Simulation summary

Task: estimate the HSE06 hybrid DFT result for ordered Hf0.5Zr0.5Mo2O8 [C2, No. 5] (under an applied pressure of 10 GPa).
Answer: calculated VBM–CBM gap 4.31 eV

Task: estimate the r2SCAN meta-GGA result for H1 Na1 O4 Si1 Zn1 [P212121, No. 19] (remark: signs depend on the cell's orientation).
Answer: ionic part of the EO coefficient r52 0.00 pm/V, ionic part of the EO coefficient r63 -0.08 pm/V and ionic part of the EO coefficient r41 -0.06 pm/V

Q: What does r2SCAN+rVV10 give for SnSb4Se7 [P-3m1]?
A: The heat of formation is -0.30 eV per atom.

Task: estimate the r2SCAN+rVV10 result for P63/mmc VP(10-10)/P63/mmc Zr2N2S(0001) (remark: this method failed a lab check: work of separation).
Answer: ideal work of separation 1.54 J m-2

Q: What does r2SCAN meta-GGA give for C1 Ge3 Si3 Sn1 [Amm2, No. 38]?
A: The N(E) within ~0.2 eV of E_F is 0.223 states/eV per atom.

Task: estimate the r2SCAN meta-GGA result for C5 Ni3 Y4 [C2/m, No. 12].
Answer: Y 4d orbital occupancy per atom 2.0, E_F-referenced center of mass of the occupied Y 4d partial DOS -2.80 eV, Ni 3d orbital occupancy per atom 8.7, E_F-referenced center of mass of the occupied Ni 3d partial DOS -2.29 eV, C 2p orbital occupancy per atom 3.3 and E_F-referenced center of mass of the occupied C 2p partial DOS -4.80 eV

Task: estimate the r2SCAN meta-GGA result for In1 Mg2 Pt9 [P4/mmm, No. 123].
Answer: shear modulus G 79.6 GPa, modulus of elasticity 212 GPa, Poisson's ratio (μ) 0.33, volumetric mass density 17.1 g cm⁻³, bulk modulus B 211 GPa and universal elastic anisotropy (A_U) 0.47

Task: estimate the HSE06 hybrid DFT result for a neutral La monovacancy in rock-salt lanthanum antimonide [Fm-3m, No. 225] (32-atom supercell).
Answer: N(E) within ~0.4 eV of E_F 0.305 states/eV per atom

Task: estimate the r2SCAN meta-GGA result for Ga1 Mg1 Ni2 [P4/mmm, No. 123].
Answer: resistivity–mean free path product along the worst axis 8.50 ×10⁻¹⁶ Ω m²

Task: estimate the HSE06+BSE result for rock-salt BaO [Fm-3m] (+2.4% biaxial strain in the (001) plane).
Answer: BSE refractive index at 589 nm 2.165
Measurements on unstrained BaO (Fm-3m) find a refractive index of 1.9 (at 589 nm).

Q: What does DFT (PBEsol) give for tetragonal strontium hafnate [I4/mcm, No. 140] (+3% (001) biaxial strain)?
A: The total energy per atom referenced to zero strain is 22.26 meV/atom and the average of the two in-plane principal stresses (tension taken as positive) is 8.437 GPa.

Q: What does r2SCAN+rVV10 give for Bi2 Ge2 S5 [P-3m1, No. 164]?
A: The ΔE_hull is 85 meV/atom, the E_coh per atom is 3.48 eV per atom, the volumetric mass density is 5.75 g cm⁻³ and the ΔE_f with SOC is -0.232 eV per atom.